First-principles data

DFT (PBEsol) gives Zn2Sc6CO (Fm-3m, #225) a bulk modulus K of 104 GPa. r2SCAN meta-GGA predicts that Ga2Au3Rb (Pnma, #62) has a bulk modulus K of 67 GPa. r2SCAN+rVV10 gives Cd2SiS4 (I-42m, #121) a bulk modulus K of 39 GPa. r2SCAN meta-GGA predicts that Bi2Ti3P6O24 (R3, #146) has a bulk modulus K of 60 GPa. r2SCAN meta-GGA gives Ir3Co3Nb2 (Pm, #6) a bulk modulus K of 247 GPa. r2SCAN+U gives FeZnMg6O8 (Cmmm, #65) a bulk modulus K of 172 GPa. r2SCAN meta-GGA gives IrCuCa2O6 (P-1, #2) a bulk modulus K of 121 GPa. r2SCAN+rVV10 predicts that Al2CaAs2 (R-3m, #166) has a bulk modulus K of 65 GPa. DFT (PBEsol) predicts that CrTh2N4 (I4/mmm) has a bulk modulus K of 247 GPa. r2SCAN meta-GGA gives Hf4C3As (P6_3/mmc, #194) a bulk modulus K of 209 GPa. r2SCAN+U gives VAlO3 (R3c, #161) a bulk modulus K of 233 GPa. r2SCAN meta-GGA predicts that Nb2Ti4C3P3 (C2/c, #15) has a bulk modulus K of 209 GPa. PET-OMAD-S (machine-learned potential) gives half-Heusler AlLiGe a bulk modulus K of 59 GPa. DFT (PBEsol) gives Ti5In2O2 (Imma) a bulk modulus K of 126 GPa. r2SCAN+rVV10 predicts that Sn4Cs4Ge5 (I4mm, #107) has a bulk modulus K of 13 GPa. r2SCAN+rVV10 gives HgPdSm (P-62m, #189) a bulk modulus K of 99 GPa. r2SCAN meta-GGA gives Cu3Zr3O (Fd-3m, #227) a bulk modulus K of 155 GPa. r2SCAN meta-GGA predicts that Cu3GeSeS3 (Cm) has a bulk modulus K of 83 GPa. r2SCAN meta-GGA predicts that PtRh6 (C2/m, #12) has a bulk modulus K of 282 GPa. r2SCAN meta-GGA predicts that Ag4Pd5 (I4/mmm, #139) has a bulk modulus K of 144 GPa. r2SCAN meta-GGA predicts that ZrGe2 (zirconium digermanide) (Fddd, #70) has a bulk modulus K of 119 GPa. r2SCAN+rVV10 gives Sn2Se3 (tin sesquiselenide) (Cc, #9) a bulk modulus K of 20 GPa. r2SCAN meta-GGA predicts that Au3CrTi4 (P4/mmm, #123) has a bulk modulus K of 135 GPa. r2SCAN meta-GGA predicts that Ca3Si2P4 (P2_1/c, #14) has a bulk modulus K of 62 GPa. r2SCAN+rVV10 predicts that NaCHN4·H2O (Pmma, #51) has a bulk modulus K of 30 GPa. r2SCAN meta-GGA predicts that In4Pt2Zr5 (Pbam, #55) has a bulk modulus K of 119 GPa. Experimentally, Nb2SnC (P63/mmc) has a bulk modulus of 180 GPa (MAX phase). PBEsol, Reuss's bound at 300 K, on the crystal relaxed again in that gives niobium tin carbide MAX phase a bulk modulus K of 171 GPa. r2SCAN meta-GGA gives AgInHfS3 (Cmcm) a bulk modulus K of 53 GPa. r2SCAN meta-GGA predicts that Ni12Ge3Si (P4/mmm) has a bulk modulus K of 221 GPa. r2SCAN meta-GGA gives Zr5Ge3 (P6_3/mcm, #193) a bulk modulus K of 129 GPa. r2SCAN meta-GGA predicts that Ni4VO4(PO4)F2 (P21/c) has a bulk modulus K of 124 GPa. r2SCAN meta-GGA gives Cu3NbTeSe3 (R3m) a bulk modulus K of 38 GPa.